Calculated properties

formula  space group  theory  result
InGa3AlSb5  R3m  vdW-DF-cx  conventional cell volume (hexagonal axes, 30 atoms) 905.2 Å³; volume per atom 30.17 Å³
Ca₂NaP₂Rb  P4mm  PET-MAD-S 1.6 (machine-learned potential)  volume of the conventional unit cell 183.8 Å³; number of formula units Z 1; volume per atom 30.63 Å³
BCsH₄S₄  Cc  r2SCAN  cell volume V (Z = 4) 924.4 Å³
LiInNpBr6  P-31c  r²SCAN+U  unit cell volume 626.6 Å³; number of formula units Z 2; volume per atom 34.81 Å³
HfSi4C5  P3m1  PET-OMat-S (machine-learned potential)  unit cell volume 115.8 Å³; number of atoms in the cell 10; volume per atom 11.58 Å³
C54 Si₂Ti  Fddd  LDA  volume of the unit cell 324.9 Å³; number of formula units Z 8; volume per atom 13.54 Å³
L12 Al₃Sc  Pm3̄m  r2SCAN  unit cell volume (Z = 1) 68.24 Å³
Pb2CdSnTe4  P2/m  PBEsol  cell volume V 248.9 Å³; number of formula units Z 1
Mg₅SSe₃Te₂Zn  P1  PBEsol  unit cell volume 322.5 Å³; number of formula units Z 1
AgBiCd2Se4  P3m1  r2SCAN  cell volume V 229.8 Å³; number of atoms in the cell 8
Pb2SnCd2Se5  I4mm  PBEsol  volume of the conventional unit cell (20 atoms) 513.0 Å³; volume per atom 25.65 Å³
Bi₂InK₂Li  Ibam  r²SCAN+rVV10  cell volume 793.4 Å³; number of formula units Z 4
CGe  R3̄m  PET-OMat-S (machine-learned potential)  volume of the conventional unit cell (hexagonal axes) 150.8 Å³; number of atoms in the cell 12
Bi₂ClInS₄  C2/m  WC  volume of the conventional unit cell 368.8 Å³; number of formula units Z 2
CuLi₅N₂  Pmmm  HSE06  volume of the unit cell 85.04 Å³; number of atoms in the cell 8
CdPbSSe  P6₃mc  LDA  unit cell volume 242.1 Å³; number of atoms in the cell 8
As₂Cu₂LaSr  P3̄m1  PBEsol  conventional cell volume (Z = 1) 127.2 Å³; volume per atom 21.20 Å³
CsTlI2  R3m  PBEsol  volume of the unit cell (hexagonal axes, Z = 3) 569.8 Å³
full-Heusler Co₂MnSb  -  r2SCAN  unit cell volume (16 atoms) 213.2 Å³
H₈SnSr₂  C2/m  MACE-MPA-0 (machine-learned potential)  volume of the unit cell 326.9 Å³; number of atoms in the cell 22; volume per atom 14.86 Å³
In2GaAl2N5  I-4m2  PBEsol  cell volume (20 atoms) 249.8 Å³
AlBaGe₂In  P3m1  r²SCAN-L  volume of the conventional unit cell 133.7 Å³; number of formula units Z 1
Sc2HfTe4  Cmmm  PET-OMat-S (machine-learned potential)  volume of the conventional unit cell (14 atoms) 392.7 Å³
AlIn₇Sb₈  Pmm2  PBEsol  unit cell volume 419.5 Å³; number of atoms in the cell 16
AsSe₃Tl₃  R3m  LDA  volume of the unit cell (hexagonal axes, Z = 3) 563.8 Å³; volume per atom 26.85 Å³
Ca6BiSiN2  Fm-3m  MACE-MPA-0 (machine-learned potential)  unit cell volume (Z = 4) 949.0 Å³
MnPTh  Pnma  r2SCAN  conventional cell volume (Z = 4) 238.4 Å³
CoFeNi₃Pt₂  P2/m  PBEsol  volume of the unit cell (Z = 2) 170.9 Å³
Br₃InMg  Pnma  PBEsol  cell volume V (Z = 4) 554.2 Å³
Ta2VIr  Fm-3m  r2SCAN  volume of the conventional unit cell 250.9 Å³; number of formula units Z 4; volume per atom 15.68 Å³
NiPd₂Ti  P4/mmm  HSE06  volume of the conventional unit cell 54.43 Å³; number of formula units Z 1; volume per atom 13.61 Å³
LuNbSi  P4/nmm  PBEsol  unit cell volume (Z = 2) 114.9 Å³